Computed values

## ZnSn(BO3)2 in R-3, rhombohedral
PBEsol, quasi-harmonic to first order, at constant pressure results
heat capacity at constant pressure at 300 K by PBEsol: 161 J/(mol K)

## KBaP in P63/mmc, hexagonal
PBEsol, quasi-harmonic to first order, at constant pressure, with the electrons' part, if any results
heat capacity at constant pressure at 300 K by PBEsol: 75.9 J/(mol K)

## Hf6Al7 in R-3m
PBEsol, quasi-harmonic to first order, at constant pressure, with the electrons' part, if any results
heat capacity at constant pressure at 300 K by PBEsol: 303 J/(mol K)

## ordered Ba0.875Sr0.125 in Im-3m, cubic
PBEsol, quasi-harmonic to first order, at constant pressure, with the electrons' part, if any results
heat capacity at constant pressure at 300 K by PBEsol: 26.0 J/(mol K)

## CsLiBrCl in P4/nmm
PBEsol, quasi-harmonic to first order, at constant pressure, with the electrons' part, if any results
heat capacity at constant pressure at 300 K by PBEsol: 103.2 J/(mol K)

## ScAu2Al in Fm-3m
PBEsol, quasi-harmonic to first order, at constant pressure results
heat capacity at constant pressure at 300 K by PBEsol: 100.4 J/(mol K)

## NaCl-type HoSb
PBEsol, quasi-harmonic to first order, at constant pressure, with the electrons' part, if any results
heat capacity at constant pressure at 300 K by PBEsol: 49.4 J/(mol K)

## PaBO4 in I41/amd, tetragonal
PBEsol, quasi-harmonic to first order, at constant pressure results
heat capacity at constant pressure at 300 K by PBEsol: 102.0 J/(mol K)

## NaCl-type YbSe
PBEsol, quasi-harmonic to first order, at constant pressure, with the electrons' part, if any results
heat capacity at constant pressure at 300 K by PBEsol: 50.4 J/(mol K)

## GdCo4B4 in P42/nmc, tetragonal
PBEsol, quasi-harmonic to first order, at constant pressure, with the electrons' part, if any results
heat capacity at constant pressure at 300 K by PBEsol: 180.9 J/(mol K)

## rock salt ZrB
PBEsol, quasi-harmonic to first order, at constant pressure, with the electrons' part, if any results
heat capacity at constant pressure at 300 K by PBEsol: 41.6 J/(mol K)

## SnP3 in R-3m
PBEsol, quasi-harmonic to first order, at constant pressure, with the electrons' part, if any results
heat capacity at constant pressure at 300 K by PBEsol: 90.4 J/(mol K)

## tetragonal LaOF in P4/nmm
PBEsol, quasi-harmonic to first order, at constant pressure results
heat capacity at constant pressure at 300 K by PBEsol: 67.2 J/(mol K)

## fergusonite LuTaO4 in C2/c, monoclinic
PBEsol, quasi-harmonic to first order, at constant pressure, with the electrons' part, if any results
heat capacity at constant pressure at 300 K by PBEsol: 115.8 J/(mol K)

## NaPd2Si2 in I4/mmm
PBEsol, quasi-harmonic to first order, at constant pressure results
heat capacity at constant pressure at 300 K by PBEsol: 118.5 J/(mol K)

## Pa5SnSb3 in P63/mcm, hexagonal
PBEsol, quasi-harmonic to first order, at constant pressure, with the electrons' part, if any results
heat capacity at constant pressure at 300 K by PBEsol: 233.1 J/(mol K)

## LaTiSbO6 in P312, trigonal
PBEsol, quasi-harmonic to first order, at constant pressure results
heat capacity at constant pressure at 300 K by PBEsol: 174.6 J/(mol K)

## CsCl-type ScAl
PBEsol, quasi-harmonic to first order, at constant pressure results
heat capacity at constant pressure at 300 K by PBEsol: 46.6 J/(mol K)

## PaRe2 in I41/amd, tetragonal
PBEsol, quasi-harmonic to first order, at constant pressure results
heat capacity at constant pressure at 300 K by PBEsol: 75.6 J/(mol K)

## PrCoO3 in R-3c, rhombohedral
PBEsol, quasi-harmonic to first order, at constant pressure, with the electrons' part, if any results
heat capacity at constant pressure at 300 K by PBEsol: 104.5 J/(mol K)

## LiBaBi in Pnma, orthorhombic
PBEsol, quasi-harmonic to first order, at constant pressure, with the electrons' part, if any results
heat capacity at constant pressure at 300 K by PBEsol: 73.2 J/(mol K)

## CuSi4P3 in Pmm2, orthorhombic
PBEsol, quasi-harmonic to first order, at constant pressure, with the electrons' part, if any results
heat capacity at constant pressure at 300 K by PBEsol: 164.8 J/(mol K)

## zinc blende MgSe
PBEsol, quasi-harmonic to first order, at constant pressure, with the electrons' part, if any results
heat capacity at constant pressure at 300 K by PBEsol: 46.2 J/(mol K)
observed: MgSe (rock salt, Fm-3m): heat capacity = 47.98 J/(mol K) (298 K)

## rock salt YAs in Fm-3m, cubic
PBEsol, quasi-harmonic to first order, at constant pressure results
heat capacity at constant pressure at 300 K by PBEsol: 48.2 J/(mol K)

## Ni2SnP in Pnma, orthorhombic
PBEsol, quasi-harmonic to first order, at constant pressure, with the electrons' part, if any results
heat capacity at constant pressure at 300 K by PBEsol: 93.2 J/(mol K)

## MgB2C2 in Pnnm, orthorhombic
PBEsol, quasi-harmonic to first order, at constant pressure, with the electrons' part, if any results
heat capacity at constant pressure at 300 K by PBEsol: 64.5 J/(mol K)

## Th2CO in R-3m, rhombohedral
PBEsol, quasi-harmonic to first order, at constant pressure, with the electrons' part, if any results
heat capacity at constant pressure at 300 K by PBEsol: 91.2 J/(mol K)

## BaNi2Ge2 in C2/m
PBEsol, quasi-harmonic to first order, at constant pressure results
heat capacity at constant pressure at 300 K by PBEsol: 121.0 J/(mol K)

## ScRu2Al in Fm-3m, cubic
PBEsol, quasi-harmonic to first order, at constant pressure, with the electrons' part, if any results
heat capacity at constant pressure at 300 K by PBEsol: 96.0 J/(mol K)

## ErMgGa3 in Imma
PBEsol, quasi-harmonic to first order, at constant pressure, with the electrons' part, if any results
heat capacity at constant pressure at 300 K by PBEsol: 124.0 J/(mol K)

## BaOsPF in P4/nmm
PBEsol, quasi-harmonic to first order, at constant pressure results
heat capacity at constant pressure at 300 K by PBEsol: 92.0 J/(mol K)

## SrLaNi4P4 in P4/nmm
PBEsol, quasi-harmonic to first order, at constant pressure, with the electrons' part, if any results
heat capacity at constant pressure at 300 K by PBEsol: 241 J/(mol K)